Computed values

[PET-MAD-S 1.6 (machine-learned potential)] A15 V3Ge (space group Pm-3n): volume of the conventional unit cell (8 atoms) = 106.6 Å³, volume per atom = 13.33 Å³
[DFT (r2SCAN)] TiRhAs (space group F-43m): unit cell volume = 200.8 Å³, number of formula units Z = 4
[rev-vdW-DF2] Mo1 Se4 Sn1 (space group No. 156): volume of the conventional unit cell = 140.4 Å³, number of atoms in the cell = 6
[r²SCAN+rVV10] Br7 Cs1 Pb3 (space group No. 12): conventional cell volume = 750.9 Å³, number of atoms in the cell = 22
[DFT (r2SCAN)] Li2 Mg3 Pa1 Se6 (space group No. 12): unit cell volume (Z = 2) = 521.5 Å³, volume per atom = 21.73 Å³
[DFT (r2SCAN)] Ag1 Hf1 Zr4 (space group No. 123): conventional cell volume = 132.2 Å³, number of formula units Z = 1
[hybrid DFT (HSE06)] Au2 Ba1 Hf1 S4 (space group No. 23): conventional cell volume = 425.2 Å³, number of atoms in the cell = 16, volume per atom = 26.57 Å³
[MS1] Fe4 Sc1 Ti1 (space group No. 216) (remark: doubtful): unit cell volume (24 atoms) = 325.5 Å³, volume per atom = 13.56 Å³
[hybrid DFT (HSE06)] Cd1 Ge2 Mn3 (space group No. 191): cell volume V (Z = 1) = 116.5 Å³
[r²SCAN+D4] D022 VPt3: volume of the unit cell (8 atoms) = 117.0 Å³, volume per atom = 14.63 Å³
[optB88-vdW] trigonal Se: unit cell volume = 78.67 Å³, number of atoms in the cell = 3
[DFT (PBE)] ZnN2 (space group I4/mmm): unit-cell volume (Z = 2) = 130.9 Å³
[DFT (r2SCAN)] Ga1 Hf5 Sn3 (space group No. 193): volume of the unit cell = 371.9 Å³, number of atoms in the cell = 18, volume per atom = 20.66 Å³
[PET-OMAD-S (machine-learned potential)] As1 Nb1 Ti1 (space group No. 129): unit cell volume (6 atoms) = 98.62 Å³
[DFT (r2SCAN)] Ca1 S4 Sr2 Y1 (space group No. 10): cell volume = 195.1 Å³, number of formula units Z = 1
[DFT (r2SCAN)] Ba3 Ge2 In2 (space group No. 71): unit-cell volume = 485.2 Å³, number of atoms in the cell = 14
[vdW-DF] La2 Rh1 (space group No. 164): volume of the unit cell (3 atoms) = 105.4 Å³
[r²SCAN+rVV10] In1 Se5 Sn1 Sr2 (space group No. 36): volume of the unit cell (36 atoms) = 989.3 Å³
[DFT (r2SCAN)] Nb1 O10 V3 (space group No. 6): unit cell volume (14 atoms) = 201.0 Å³
[SevenNet-l3i5 (machine-learned potential)] Au9 Cu1 Zn2 (space group No. 65): volume of the unit cell (Z = 2) = 406.5 Å³
[DFT (PBEsol)] B1 In1 Sb2 (space group No. 115): volume of the unit cell (Z = 2) = 202.3 Å³
[MACE-MPA-0 (machine-learned potential)] Ir1 Y3 Zn2 (space group No. 123): conventional cell volume = 131.4 Å³, number of atoms in the cell = 6
[hybrid DFT (HSE06)] Ca2 Mn1 O3 (space group No. 71): cell volume V (12 atoms) = 152.4 Å³
[MACE-MPA-0 (machine-learned potential)] Ga2AlAs3 (space group P63mc): conventional cell volume = 283.7 Å³, number of formula units Z = 2
[DFT (PBEsol)] Zr2CdN (space group Cmcm): volume of the conventional unit cell = 264.5 Å³, number of atoms in the cell = 16
[DFT (r2SCAN)] ordered Ba0.75Ca0.25O (space group No. 38): unit cell volume = 321.1 Å³, number of atoms in the cell = 16
[DFT (LDA)] rock-salt LaN (space group No. 225): volume of the conventional unit cell (8 atoms) = 143.8 Å³
[r²SCAN+U] Ca2 Cu1 Ir1 O6 (space group No. 2): volume of the unit cell = 116.6 Å³, number of atoms in the cell = 10
[DFT (PBEsol)] RbScGeBr5Cl (space group P1): volume of the unit cell (9 atoms) = 312.3 Å³
[PET-OMat-S (machine-learned potential)] B1 La1 Pt3 (space group No. 191): unit cell volume = 176.5 Å³, number of atoms in the cell = 10
[DFT (r2SCAN)] Ag4 Br8 Cd1 Hg1 (space group No. 38): unit cell volume = 896.4 Å³, number of formula units Z = 2
[rev-vdW-DF2] ordered GeS0.5Te0.5 (space group No. 31): unit cell volume (8 atoms) = 197.7 Å³